monoclinic Tl$_{2}$InNpBr$_{8}$ (space group P2/m, no. 10) was studied in r2SCAN+U, where its energy above the convex hull equals 75 meV atom⁻¹ and its D$_{calc}$ equals 5.18 g cm⁻³.
triclinic C$_{12}$H$_{11}$ClN$_{4}$O$_{4}$ (space group P-1, no. 2) was studied in r2SCAN+rVV10, where its energy above the convex hull equals 309 meV atom⁻¹, its cohesive energy per atom equals 4.92 eV atom⁻¹ and its D$_{calc}$ equals 1.65 g cm⁻³.